Simulation summary

Hf₃TaC₄ in Pm3̄m by r2SCAN => unit-cell volume 96.64 Å³, number of formula units Z 1
YScZn2 in P4/mmm by LDA => unit cell volume 76.49 Å³, number of atoms in the cell 4
Cs₃RbOBr₂ in Immm by r2SCAN => volume of the conventional unit cell (14 atoms) 579.7 Å³
Hg₂Tl₃ in I4̄3d by r2SCAN => conventional cell volume 1254 Å³, number of formula units Z 8, volume per atom 31.35 Å³
alpha-PbO2-type SnO₂ by rigid-ion Morse (force field) => volume of the conventional unit cell (Z = 4) 142.2 Å³
Au4CuGa in Cmmm by PBEsol => unit-cell volume (Z = 2) 188.8 Å³
Pd₂Au in Cmcm by PET-OMat-S (machine-learned potential) => volume of the unit cell 193.8 Å³, number of formula units Z 4
Cu₃Ga₂Al₂ in P4/mmm by r2SCAN => cell volume (Z = 1) 98.00 Å³
Mg₃La₃PdIn₂ in P6̄2m by MACE-MPA-0 (machine-learned potential) => unit cell volume 246.8 Å³, number of formula units Z 1
rock-salt MgO by PW91 => unit cell volume 76.34 Å³, number of atoms in the cell 8, volume per atom 9.543 Å³
In₂O₃ in C2/m by r2SCAN => conventional cell volume (20 atoms) 264.0 Å³
CsCo₂TaS₆ in P3̄1m by r2SCAN => volume of the unit cell 244.8 Å³, number of formula units Z 1